r2SCAN + SOC gives dehydroxylated pyrophyllite (Al2Si4O11) [P-1] a valence-band spin splitting of 0.00 meV, a VB spin-splitting coefficient α of 0.00 eV Å, a conduction-band spin splitting Δ$_{c}$ of 0.00 meV and a conduction-band spin-splitting coefficient α of 0.00 eV Å.
r2SCAN + SOC predicts that Ba4PbF10 [I4/mmm] has a valence-band spin splitting of 0.00 meV, a VB spin-splitting coefficient α of 0.00 eV Å, a conduction-band spin splitting Δ$_{c}$ of 0.00 meV and a conduction-band spin-splitting coefficient α of 0.00 eV Å.
r2SCAN + SOC predicts that Ga(OH)3 [R-3] has a valence-band spin splitting of 0.00 meV, a VB spin-splitting coefficient α of 0.00 eV Å, a conduction-band spin splitting Δ$_{c}$ of 0.00 meV and a conduction-band spin-splitting coefficient α of 0.00 eV Å.
r2SCAN + SOC gives monoclinic Ag$_{3}$P$_{11}$ [Cm] a valence-band spin splitting of 1 meV, a VB spin-splitting coefficient α of 0.08 eV Å and a conduction-band spin splitting Δ$_{c}$ of 2 meV.
r2SCAN + SOC predicts that KLi₂AsBr₆ [R-3, no. 148] has a valence-band spin splitting of 0.00 meV, a VB spin-splitting coefficient α of 0.00 eV Å, a conduction-band spin splitting Δ$_{c}$ of 0.00 meV and a conduction-band spin-splitting coefficient α of 0.00 eV Å.
r2SCAN + SOC gives orthorhombic SrPb$_{2}$SnCl$_{8}$ [Pmmm] a valence-band spin splitting of 0.00 meV, a VB spin-splitting coefficient α of 0.00 eV Å, a conduction-band spin splitting Δ$_{c}$ of 0.00 meV and a conduction-band spin-splitting coefficient α of 0.00 eV Å.
r2SCAN + SOC gives orthorhombic Ba$_{5}$Al$_{2}$S$_{8}$ [Cmce] a valence-band spin splitting of 0.00 meV, a VB spin-splitting coefficient α of 0.00 eV Å, a conduction-band spin splitting Δ$_{c}$ of 0.00 meV and a conduction-band spin-splitting coefficient α of 0.00 eV Å.
r2SCAN + SOC gives Cs2Ag2ThSe4 [C2/m] a valence-band spin splitting of 0.00 meV, a VB spin-splitting coefficient α of 0.00 eV Å, a conduction-band spin splitting Δ$_{c}$ of 0.00 meV and a conduction-band spin-splitting coefficient α of 0.00 eV Å.
r2SCAN + SOC gives rhombohedral KBaAu$_{3}$H$_{6}$ [R3] a valence-band spin splitting of 110 meV, a conduction-band spin splitting Δ$_{c}$ of 19 meV and a conduction-band spin-splitting coefficient α of 0.29 eV Å.
r2SCAN + SOC gives rhombohedral Ba$_{4}$CeS$_{6}$ [R$\bar{3}$c] a valence-band spin splitting of 0.00 meV, a VB spin-splitting coefficient α of 0.00 eV Å, a conduction-band spin splitting Δ$_{c}$ of 0.00 meV and a conduction-band spin-splitting coefficient α of 0.00 eV Å.
r2SCAN + SOC gives Y2MgSe4 [Pnma] a valence-band spin splitting of 0.00 meV, a VB spin-splitting coefficient α of 0.00 eV Å, a conduction-band spin splitting Δ$_{c}$ of 0.00 meV and a conduction-band spin-splitting coefficient α of 0.00 eV Å.
r2SCAN + SOC gives orthorhombic GaOBr [Pca2$_{1}$] a valence-band spin splitting of 0.00 meV, a VB spin-splitting coefficient α of 0.09 eV Å, a conduction-band spin splitting Δ$_{c}$ of 0.00 meV and a conduction-band spin-splitting coefficient α of 0.06 eV Å.